{"compound": "Lu2Pt2BiSb", "space_group": "R3m, No. 160", "method": "PET-OMAD-S (machine-learned potential)", "unit-cell volume (hexagonal axes) [Å³]": 417.1, "number of formula units Z": 3}
{"compound": "CuCoS4", "space_group": "P2_1/c, No. 14", "method": "DFT (r2SCAN)", "cell volume (Z = 2) [Å³]": 179.9, "volume per atom [Å³]": 14.99}
{"compound": "Cd2SnSiP4", "space_group": "I-4, No. 82", "method": "hybrid DFT (HSE06)", "unit cell volume [Å³]": 372.9, "number of formula units Z": 2}
{"compound": "CuNb3O8", "space_group": "P-1, No. 2", "method": "DFT (PBEsol)", "cell volume (24 atoms) [Å³]": 327.1}
{"compound": "CsMo2I2Br5", "space_group": "I41/amd", "method": "r²SCAN+U+rVV10", "volume of the unit cell (40 atoms) [Å³]": 1314}
{"compound": "TaTi4S6Se4", "space_group": "P3m1, No. 156", "method": "r²SCAN+rVV10", "volume of the conventional unit cell [Å³]": 305.7, "number of atoms in the cell": 15, "volume per atom [Å³]": 20.38}
{"compound": "In2Al2As3Sb", "space_group": "Pm, No. 6", "method": "DFT (r2SCAN)", "unit-cell volume [Å³]": 217.0, "number of formula units Z": 1}
{"compound": "Sr6O5(O2)", "space_group": "P4/nmm, No. 129", "method": "DFT (r2SCAN)", "conventional cell volume (26 atoms) [Å³]": 429.5, "volume per atom [Å³]": 16.52}